At the r²SCAN level, orthorhombic Lu2ZrO5 (Cmcm) shows a calculated density of 7.24 g/cm³, a formation energy with respect to competing phases of 37 meV atom⁻¹ and an E_coh of 7.36 eV/atom.
At the r²SCAN level, monoclinic Sr2Pd2Au2SiGe3 (C2) shows a calculated density of 8.440 g/cm³, an average nearest-neighbor distance ⟨dNN⟩ of 2.672 Å, a lattice constant a of 6.294 Å, a length of lattice vector b of 10.15 Å, a cell length c of 6.331 Å and a conventional unit-cell parameter β of 90.08 degrees.